Calculated properties

formula & space group & system & functional & remark & result \\
\hline
O0.6La0.2Al0.2 glass & - & oxygen vacancy (V_O) & HSE & this method missed its lab check; a learned potential made the glass; only 2 of 6 sites gave a value & spread (1σ) across sites of the vertical defect level above Ev for charge 0 to -1 0.05 eV \\
Rb2Np2ZrS6 & #12 & - & r2SCAN+rVV10 & - & me* 0.45 m0 \\
MoSe2 & #11 & under biaxial strain of -3.6% in the (001) plane & LDA & - & density of electronic states g(E) within roughly 0.2 eV on either side of the Fermi level 0.295 states/eV per atom \\
Rb2PaU2S6 & C2/m & - & r2SCAN+rVV10 & - & E_hull 36 meV atom⁻¹; cohesive energy Ec 5.34 eV per atom; D_calc 5.30 g cm⁻³; ΔHf (incl. SOC) -1.784 eV per atom \\
Mg7AlO7 & P4/mmm & - & r²SCAN & - & D_calc 3.45 g cm⁻³; E_hull (compound itself excluded from the hull) 111 meV atom⁻¹; cohesive energy Ec 5.03 eV per atom; DOS(EF) 0.03 per eV per atom \\
Mg2Hg2RuO6 & C2/m & - & r²SCAN & - & magnetic moment 0.00 Bohr magnetons per atom \\
Ba2RhOF6 & #9 & - & r²SCAN & - & m*_DOS (electrons) 8.2 m0; effective density of states at the conduction band edge at 300 K 5.9e+20 cm^-3; energy separation to the next conduction band of the same spin 1.54 eV; effective hole mass 1.0 m0; m*_DOS,h 8.5 m0; valence band effective density of states Nv at 300 K 6.2e+20 cm^-3 \\
SnGeTe4 & #112 & - & OFR2 & doubtful: it includes the strain energy of another functional's geometry & formation energy -0.04 eV per atom \\
cubic perovskite SrSiO3 & - & substitutional chlorine impurity at the oxygen site (Cl_O), at the chemical potential limit most favorable to the defect & r2SCAN with HSE06 band edges & - & E_form (EF at midgap) 4.01 eV \\
AgAlSeS & #24 & - & r²SCAN & - & Ag 4d orbital occupancy per atom 9.9; barycentre of the filled part of the Ag 4d band referenced to the valence band edge Ev -2.81 eV; Al 3p orbital occupancy per atom 1.6; Se 4p orbital occupancy per atom 4.8; barycentre of the filled part of the Se 4p band referenced to the valence band edge Ev -2.58 eV; S 3p orbital occupancy per atom 4.8 \\
TiMo2Se4S2 & #156 & - & r2SCAN+rVV10 & has imaginary modes; may be too low, without LO-TO splitting & frequency of the highest phonon mode 415 cm-1 \\
Cu3Zn2Sb & #164 & - & HSE & - & lowest optical phonon frequency at Γ (imaginary shown as negative) 52.30 cm-1 \\
HgBeS2 & #122 & sulfur interstitial (S_i) & HSE & - & (+1/+2) CTL above the VBM 0.52 eV; (+1/+2) CTL below the CBM 1.98 eV; (0/+1) CTL above the VBM 0.86 eV; (0/+1) CTL below the CBM 1.63 eV \\
stannite Cu2HgSiTe4 & #121 & Hg 4f core level, reference: mercury, in space group 166 & r²SCAN & - & VBM-referenced binding energy (BE) 100.29 eV; shift in binding energy 0.39 eV; core-level shift in the initial-state approximation 0.04 eV; final-state contribution to the CLS 0.35 eV \\
SrMgZn & P-62m & - & r²SCAN & - & shortest Mg–Zn distance 2.90 angstrom; shortest Sr–Zn distance 3.28 angstrom \\
SrMnRhO6 & P312 & - & HSE & - & calculated energy band gap 0.98 eV \\